DFT results

Within HSE06 hybrid DFT, CsMgAuSe2 (Cmme) is found to have a computed smallest direct band-gap energy Eg,dir of 3.10 eV.

ordered Rb₁.₅K₀.₅O (R3m, No. 160) was studied in HSE06 hybrid DFT, where its computed smallest direct band-gap energy Eg,dir equals 2.99 eV, its ρ_calc equals 3.64 g/cm³ and its ΔE vs. competing phases equals 6 meV per atom.

LaTh2PS4 (Pna21) was studied in HSE06 hybrid DFT, where its computed smallest direct band-gap energy Eg,dir equals 1.28 eV and its computed Eg^SOC equals 1.20 eV.

NH₄HPI₃ (P1̄, No. 2) was studied in r²SCAN+D4, where its computed smallest direct band-gap energy Eg,dir equals 2.77 eV.

KLaHf₂O₆ (Cm, No. 8) was studied in HSE06 hybrid DFT, where its computed smallest direct band-gap energy Eg,dir equals 5.72 eV.

Within HSE06 hybrid DFT, Tl₂CdCl₄ (Cmce, No. 64) is found to have a computed smallest direct band-gap energy Eg,dir of 3.87 eV.

Within HSE06 hybrid DFT, Ba3UO6 (R-3) is found to have a computed smallest direct band-gap energy Eg,dir of 4.14 eV.

Ba2LuSbO6 (Fm-3m) was studied in r2SCAN meta-GGA, where its computed smallest direct band-gap energy Eg,dir equals 4.40 eV.

Within HSE06 hybrid DFT, CsTl₂TaS₄ (P4̄2c, No. 112) is found to have a computed smallest direct band-gap energy Eg,dir of 3.47 eV.

Na₄Ag₆Hg₂S₇ (Fmm2, No. 42) was studied in HSE06 hybrid DFT, where its computed smallest direct band-gap energy Eg,dir equals 1.66 eV.

Ca₂PbMoO₆ (Pc, No. 7) was studied in r2SCAN meta-GGA, where its computed smallest direct band-gap energy Eg,dir equals 2.51 eV.

Within HSE06+D3, Zn₂HfTiN₄ (Pmn2₁, No. 31) is found to have a computed smallest direct band-gap energy Eg,dir of 2.47 eV and a ρ_calc of 7.74 g/cm³.